First-principles data

[r²SCAN+rVV10] AlGaAs2(100) (P-4m2) [zincblende (110)] covered by GeO2(110) (P4_2/mnm): ideal work of separation (W_sep) = 1.02 J/m², shortest interfacial contact distance = 1.80 Å, interface dipole potential = 1.71 eV